First-principles data

Ti4CrN4 in I4/m by PBEsol -> electronic density of states near the Fermi level (within about 0.2 eV) 0.339 states/eV per atom, near-EF spin polarization -20.24 %, VRH shear modulus G 174.1 GPa, Hill Young's modulus EH 424.7 GPa, elastic stiffness c11 496.1 GPa, elastic stiffness c12 157.8 GPa
zinc blende GeSi (1 0 0) by r2SCAN (remark: may be polar) -> surface energy σ 1.3 J/m²
Sc6In4GaSn in I4/mmm by PET-MAD-S 1.6 (machine-learned potential) -> formation energy from the elements -0.6 eV atom⁻¹
melt-quenched amorphous Ge–Sb–Se–S (18 at.% Ge, 45 at.% Sb, 6 at.% Se and 31 at.% S) by r²SCAN with HSE06's shift (remark: a learned potential made the glass) -> optical constant n at 1550 nm 4.086
CaAgIn in Imm2 by r2SCAN (remark: metallic, and in good metals electrons carry most of the heat) -> bulk-to-shear modulus ratio 2.43, longitudinal speed of sound 3.71 km s⁻¹, shear wave velocity 1.91 km s⁻¹, mean acoustic wave velocity 2.14 km s⁻¹, θ_Debye 218 K, glass limit of κ_lat 0.49 W/(m·K)
Sr2Ir4AlSi3 in P-4m2 by r2SCAN (remark: metallic, and in good metals electrons carry most of the heat) -> bulk-to-shear modulus ratio 2.27, longitudinal speed of sound 4.85 km s⁻¹, shear wave velocity 2.56 km s⁻¹, mean acoustic wave velocity 2.86 km s⁻¹, θ_Debye 326 K, glass limit of κ_lat 0.81 W/(m·K)
BaCa2MgIn4 in R-3m by r2SCAN -> reflectance (λ = 450 nm) 57 %, reflectance (λ = 550 nm) 67 %, reflectance (λ = 633 nm) 68 %, reflectance (λ = 650 nm) 68 %
Ag2GeTe3 in Cmc2_1 by r²SCAN+SOC (remark: The undoped crystal's own electrons and holes change the coefficient by 10 μV/K or more up to 10¹⁸ per cm³ at 300 K, up to 10¹⁹ at 600 K and up to 10²⁰ at 900 K, and the second set's often at heavier doping and lower temperature too. Those values, of which some even have their sign reversed, hang on the gap, and on giving electrons and holes the same relaxation time. r2SCAN usually makes a gap too narrow. HSE06 gives these bands a gap of 0.44 eV) -> undoped electrical conductivity over relaxation time along the a axis at 300 K 0.042 ×10¹⁸ per Ω m s, undoped electrical conductivity over relaxation time along the a axis at 600 K 0.39 ×10¹⁸ per Ω m s, undoped electrical conductivity over relaxation time along the a axis at 900 K 1.3 ×10¹⁸ per Ω m s, σbb/τ at zero doping and T = 300 K 0.046 ×10¹⁸ per Ω m s, σbb/τ at zero doping and T = 600 K 0.48 ×10¹⁸ per Ω m s, σbb/τ at zero doping and T = 900 K 1.8 ×10¹⁸ per Ω m s
NaSrBr3 in R3c by r2SCAN -> rigidity modulus 8 GPa, Young modulus 20 GPa
ThCr2Si2-type LaNi2As2 (1 0 3) by RPBE -> DFT-RPBE adsorption energy E_ads of H 0.35 eV, DFT-RPBE adsorption energy E_ads of S -0.88 eV, hydrogen adsorption energy minus sulfur adsorption energy calculated with the RPBE functional 1.23 eV
In2GaAsBi2 in I-4m2, on the lattice of In2GaAsSb2 by PBEsol -> wavenumber of the lowest-lying optical phonon at the Brillouin zone centre (negative if imaginary) 16.31 cm-1
Mg3Y3PdGa2 in P31m, neutral antisite magnesium on the gallium sublattice, 27-atom cell by r2SCAN -> electronic density of states near the Fermi level (within about 0.4 eV) 0.686 states/eV per atom
Ba2AuO4 in I4/mmm by HSE06 (remark: without LO-TO splitting) -> ω_max(Γ) 554 cm-1
GdBi2O4Br in P4/mmm, at 300 K by r2SCAN -> κ-weighted median phonon group velocity for transport along the most conductive direction 1.9 km s⁻¹, median phonon lifetime (heat-carrying modes, κ_max direction) 16 ps
Ca2SnO4 in Imma, interstitial O by r²SCAN with HSE06 band edges (remark: further charges may be stable) -> (0/2-) CTL above the VBM 2.78 eV, (0/2-) CTL below the CBM 0.96 eV
MnZrTaO6 in P4_2nm by HSE06 -> largest magnitude of the magnetisation integrated over one Mn-centred atomic sphere 3.39 Bohr magnetons
CuAu-type copper indium ditelluride by r²SCAN+rVV10 and r²SCAN (remark: signs depend on the cell's orientation) -> e15 component of the piezoelectric stress tensor -0.05 C/m², e31 component of the piezoelectric stress tensor -0.03 C/m²
Li6MgGa2 (10-14) in R-3m by r2SCAN -> surface energy σ 0.7 J/m²
Ba2Au5Ga5 in Amm2 by r2SCAN -> PDOS(EF) of barium 5d orbitals per eV per atom of Ba 0.43, PDOS(EF) of gold 5d orbitals per eV per atom of Au 0.057, PDOS(EF) of gallium 4s orbitals per eV per atom of Ga 0.051, PDOS(EF) of gallium 4p orbitals per eV per atom of Ga 0.24
AgAs2O6 in C2/c by HSE06 -> computed VBM–CBM gap 1.9 eV
magnesium thioaluminate in R-3m, electron carriers by HSE06+SOC -> S (600 K, doping 1e+18 cm⁻³) -655 μV K⁻¹, S (600 K, doping 1e+19 cm⁻³) -458 μV K⁻¹, S (600 K, doping 1e+20 cm⁻³) -267 μV K⁻¹, S (600 K, doping 1e+21 cm⁻³) -106 μV K⁻¹
Y2Mn4SnSi3 in Amm2 by PBEsol+DMFT -> maximum long-time d-shell magnetic moment in the paramagnetic phase 2.324 Bohr magnetons, max. d-shell μ_inst 2.856 Bohr magnetons
ZnIn2GeO6 in R3 by r2SCAN -> stiffness coefficient c15 -2.6 GPa
AlSbO3 in R-3 by r²SCAN+rVV10 -> mean atoms-in-molecules (AIM) basin volume for Al 3.1 Å^3, mean atoms-in-molecules (AIM) basin volume for Sb 24.1 Å^3, mean atoms-in-molecules (AIM) basin volume for O 13.8 Å^3